Within r2SCAN meta-GGA, Sc2AgSn3 in C2/c is found to have an average QTAIM atomic volume of Sc of 12.9 Å³, an average QTAIM atomic volume of Ag of 20.9 Å³ and an average QTAIM atomic volume of Sn of 29.1 Å³.
monoclinic KCuTiS3 in P2_1/m was studied in r2SCAN meta-GGA, where its average QTAIM atomic volume of K equals 20.6 Å³, its average QTAIM atomic volume of Cu equals 12.0 Å³, its average QTAIM atomic volume of Ti equals 9.0 Å³ and its average QTAIM atomic volume of S equals 27.2 Å³.
Within r2SCAN meta-GGA, orthorhombic Ta2Rh5Pt in Pbam is found to have an average QTAIM atomic volume of Ta of 12.1 Å³, an average QTAIM atomic volume of Rh of 15.1 Å³ and an average QTAIM atomic volume of Pt of 17.3 Å³.
Within r2SCAN meta-GGA, monoclinic Ta2Cr3B4 in P2_1/c is found to have an average QTAIM atomic volume of Ta of 11.9 Å³, an average QTAIM atomic volume of Cr of 9.0 Å³ and an average QTAIM atomic volume of B of 9.5 Å³.
Within r²SCAN+rVV10, hexagonal Sr2Ca3As3 in P6_3/mcm is found to have an average QTAIM atomic volume of Sr of 19.4 Å³, an average QTAIM atomic volume of Ca of 17.6 Å³ and an average QTAIM atomic volume of As of 43.7 Å³.
orthorhombic NbVCoPt in Pmmm was studied in r2SCAN meta-GGA, where its average QTAIM atomic volume of Nb equals 13.4 Å³, its average QTAIM atomic volume of V equals 10.3 Å³, its average QTAIM atomic volume of Co equals 12.9 Å³ and its average QTAIM atomic volume of Pt equals 20.3 Å³.
Within r²SCAN+rVV10, monoclinic CsRbNa2Br4 in P2/m is found to have an average QTAIM atomic volume of Cs of 38.0 Å³, an average QTAIM atomic volume of Rb of 29.4 Å³, an average QTAIM atomic volume of Na of 10.2 Å³ and an average QTAIM atomic volume of Br of 45.2 Å³.
Y2RuRh in Fm-3m was studied in r2SCAN meta-GGA, where its average QTAIM atomic volume of Y equals 14.4 Å³, its average QTAIM atomic volume of Ru equals 25.1 Å³ and its average QTAIM atomic volume of Rh equals 24.8 Å³.
mimetite (Pb5(AsO4)3Cl) was studied in r2SCAN meta-GGA, where its average QTAIM atomic volume of Pb equals 21.5 Å³, its average QTAIM atomic volume of As equals 8.0 Å³, its average QTAIM atomic volume of O equals 15.2 Å³ and its average QTAIM atomic volume of Cl equals 26.9 Å³.
Within r2SCAN meta-GGA, orthorhombic Ca5MoN5 in Pbcm is found to have an average QTAIM atomic volume of Ca of 13.5 Å³, an average QTAIM atomic volume of Mo of 12.4 Å³ and an average QTAIM atomic volume of N of 18.1 Å³.
Within r2SCAN meta-GGA, orthorhombic La3Ag2Zn3 in Cmcm is found to have an average QTAIM atomic volume of La of 25.5 Å³, an average QTAIM atomic volume of Ag of 25.5 Å³ and an average QTAIM atomic volume of Zn of 22.8 Å³.
Within r2SCAN meta-GGA, KLuTa6Cl18 in R3 is found to have an average QTAIM atomic volume of K of 23.2 Å³, an average QTAIM atomic volume of Lu of 13.5 Å³, an average QTAIM atomic volume of Ta of 13.8 Å³ and an average QTAIM atomic volume of Cl of 27.6 Å³.
orthorhombic WIr3 in Pmmn was studied in r2SCAN meta-GGA, where its average QTAIM atomic volume of W equals 12.0 Å³ and its average QTAIM atomic volume of Ir equals 15.3 Å³.
Within r²SCAN+rVV10, C10H10Br2Cl6N2Sn in P21/c is found to have an average QTAIM atomic volume of N of 12.6 Å³, an average QTAIM atomic volume of H of 5.1 Å³, an average QTAIM atomic volume of Sn of 12.4 Å³, an average QTAIM atomic volume of C of 10.8 Å³, an average QTAIM atomic volume of Br of 35.4 Å³ and an average QTAIM atomic volume of Cl of 32.0 Å³.
K2MgH4 in I4/mmm was studied in r2SCAN meta-GGA, where its average QTAIM atomic volume of K equals 21.6 Å³, its average QTAIM atomic volume of Mg equals 6.0 Å³ and its average QTAIM atomic volume of H equals 14.9 Å³.
tetragonal MgNbNi6 in P4/mmm was studied in r2SCAN meta-GGA, where its average QTAIM atomic volume of Mg equals 4.8 Å³, its average QTAIM atomic volume of Nb equals 12.0 Å³ and its average QTAIM atomic volume of Ni equals 13.0 Å³.
tetragonal TmFe4Ge2 in P4_2/mnm was studied in r2SCAN meta-GGA, where its average QTAIM atomic volume of Tm equals 15.4 Å³, its average QTAIM atomic volume of Fe equals 13.0 Å³ and its average QTAIM atomic volume of Ge equals 18.5 Å³.
Within r2SCAN meta-GGA, tetragonal BaMgAgAs2 in I-4m2 is found to have an average QTAIM atomic volume of Ba of 27.5 Å³, an average QTAIM atomic volume of Mg of 6.6 Å³, an average QTAIM atomic volume of Ag of 23.1 Å³ and an average QTAIM atomic volume of As of 32.6 Å³.
Within r2SCAN meta-GGA, monoclinic Y3Pd2Cu4 in C2/m is found to have an average QTAIM atomic volume of Y of 15.5 Å³, an average QTAIM atomic volume of Pd of 24.5 Å³ and an average QTAIM atomic volume of Cu of 18.5 Å³.
hexagonal Y3Ir9Sn3Si2 in P-62m was studied in r2SCAN meta-GGA, where its average QTAIM atomic volume of Y equals 13.3 Å³, its average QTAIM atomic volume of Ir equals 20.8 Å³, its average QTAIM atomic volume of Sn equals 15.4 Å³ and its average QTAIM atomic volume of Si equals 8.8 Å³.
Within r2SCAN meta-GGA, orthorhombic Sc3RuCu2 in Cmmm is found to have an average QTAIM atomic volume of Sc of 11.0 Å³, an average QTAIM atomic volume of Ru of 25.2 Å³ and an average QTAIM atomic volume of Cu of 21.2 Å³.
orthorhombic Sc5As3 in Pnma was studied in r2SCAN meta-GGA, where its average QTAIM atomic volume of Sc equals 12.9 Å³ and its average QTAIM atomic volume of As equals 30.8 Å³.
Within r2SCAN meta-GGA, monoclinic KBe2H5 in C2 is found to have an average QTAIM atomic volume of K of 20.9 Å³, an average QTAIM atomic volume of Be of 2.1 Å³ and an average QTAIM atomic volume of H of 12.5 Å³.
Within r²SCAN+rVV10, monoclinic KSr2AcSe4 in P2/m is found to have an average QTAIM atomic volume of K of 20.0 Å³, an average QTAIM atomic volume of Sr of 19.8 Å³, an average QTAIM atomic volume of Ac of 26.4 Å³ and an average QTAIM atomic volume of Se of 41.7 Å³.
Within r2SCAN meta-GGA, trigonal ScZrN in P3m1 is found to have an average QTAIM atomic volume of Sc of 12.4 Å³, an average QTAIM atomic volume of Zr of 22.7 Å³ and an average QTAIM atomic volume of N of 13.6 Å³.
Within r2SCAN meta-GGA, tetragonal La2Rh4PtSn3 in P-4m2 is found to have an average QTAIM atomic volume of La of 22.0 Å³, an average QTAIM atomic volume of Rh of 21.2 Å³, an average QTAIM atomic volume of Pt of 22.4 Å³ and an average QTAIM atomic volume of Sn of 20.1 Å³.
Within r2SCAN meta-GGA, tetragonal SrRhPF in P4/nmm is found to have an average QTAIM atomic volume of Sr of 17.0 Å³, an average QTAIM atomic volume of Rh of 17.5 Å³, an average QTAIM atomic volume of P of 21.5 Å³ and an average QTAIM atomic volume of F of 14.1 Å³.
triclinic Fe7(PO4)6 in P-1 was studied in r²SCAN+U, where its average QTAIM atomic volume of Fe equals 9.0 Å³, its average QTAIM atomic volume of P equals 2.7 Å³ and its average QTAIM atomic volume of O equals 13.9 Å³.
PbYCuTe3 in Cmcm was studied in r²SCAN+rVV10, where its average QTAIM atomic volume of Pb equals 26.5 Å³, its average QTAIM atomic volume of Y equals 16.0 Å³, its average QTAIM atomic volume of Cu equals 16.0 Å³ and its average QTAIM atomic volume of Te equals 38.0 Å³.
tetragonal AlCrTaO6 in P4_2nm was studied in r²SCAN+U, where its average QTAIM atomic volume of Al equals 3.2 Å³, its average QTAIM atomic volume of Cr equals 6.8 Å³, its average QTAIM atomic volume of Ta equals 8.8 Å³ and its average QTAIM atomic volume of O equals 11.9 Å³.
trigonal Ag3Ga6Al in P-3m1 was studied in r2SCAN meta-GGA, where its average QTAIM atomic volume of Ag equals 18.2 Å³, its average QTAIM atomic volume of Ga equals 17.4 Å³ and its average QTAIM atomic volume of Al equals 12.4 Å³.
Within r²SCAN+rVV10, triclinic CaSb6S8I4 in P-1 is found to have an average QTAIM atomic volume of Ca of 13.8 Å³, an average QTAIM atomic volume of Sb of 22.8 Å³, an average QTAIM atomic volume of S of 28.8 Å³ and an average QTAIM atomic volume of I of 44.9 Å³.